Calculated properties

Crystal	Space group	Functional	Debye temperature [K]	lab value
HgPt	P4/mmm	r2SCAN0	199	HgPt (phase not stated): Debye temperature = 206 K (from two-phase Hg63Pt37 sample, Mössbauer recoil-free fraction)